SnInLa$_{4}$Ge$_{4}$ (P4/m) was studied in BEEF-vdW, where its unit cell volume (Z = 1) equals 270.1 Å³.
Within PBEsol, Ni$_{9}$YLa$_{2}$ (R-3m) is found to have a unit cell volume (hexagonal axes) of 516.3 Å³, a number of atoms in the cell of 36 and a volume per atom of 14.34 Å³.
Within PBEsol, Hf3TiCN3 (Amm2) is found to have a unit cell volume (16 atoms) of 178.5 Å³.
Within PBEsol, tetragonal perovskite MoSrO$_{3}$ is found to have a unit cell volume of 247.3 Å³, a number of formula units Z of 4 and a volume per atom of 12.37 Å³.